Calculated properties

compound; symmetry; functional; result
Sr6Ge5N2; #59; DFT (r2SCAN); "vibrational entropy (50 K) 53 J/(mol K); vibrational entropy (100 K) 169 J/(mol K); vibrational entropy (200 K) 344 J/(mol K); vibrational entropy (298 K) 462 J/(mol K); vibrational entropy (600 K) 680 J/(mol K); vibrational entropy (1000 K) 842 J/(mol K)"
Ca3YPd8; R3m; DFT (r2SCAN); "energy above hull 29 meV/atom; cohesive energy 4.33 eV/atom; states at Fermi level 0.68 per eV per atom; unenhanced Sommerfeld coefficient 19.1 mJ/(mol K²); density 7.82 g/cm³"